First-principles data

rhombohedral Ni5P6TeO24 (#146) was studied in r²SCAN+U, where its bulk over shear modulus equals 2.14, its longitudinal sound speed equals 6.98 km/s, its transverse sound speed equals 3.75 km/s, its mean sound speed equals 4.18 km/s, its Debye temperature equals 546 K and its minimum lattice thermal conductivity equals 1.5 W/(m K).